Calculated properties

HfMoGe in #62, (100) surface, 10.4 Å film by HSE06 (remark: doubtful: it includes the strain energy of another functional's geometry) -> surface formation energy 2.97 J/m^2
RhBi2 in #14, (010) surface by r2SCAN+rVV10 -> surface formation energy 1.02 J/m^2
SrCa5Se6 in #12 by r2SCAN+rVV10 -> bulk modulus K 52 GPa
cesium iron pyrophosphate in #14 by r2SCAN+U shifted to the HSE06 gap -> static index of refraction (electronic only) 1.70, high-frequency dielectric constant 2.90, RI at 589 nm 1.74, double refraction at long wavelengths 0.028, birefringence at 589 nm 0.033, Abbe number 28